DFT results

Formula; Symmetry; Theory; Result
ordered Cd0.25Zn0.75S; R3m; GGA-PBEsol; "wavenumber of the lowest-lying optical phonon at the Brillouin zone centre (negative if imaginary) 41.45 cm-1; mean κ_lat (T = 300 K) 11.04 W m-1 K-1; κ_lat ⊥ c at 300 K 12.56 W m-1 K-1; lattice thermal conductivity (κxx + κyy + κzz)/3 at 300 K with one isotope per element 11.74 W m-1 K-1"
Li(110)/YSe(100); -; r²SCAN+rVV10; "work per unit area to separate the interface into two free surfaces 0.818 J m⁻²; closest atomic contact across the interface 2.70 Å; contact potential difference Φ(Li) − Φ(YSe) 0.495 eV"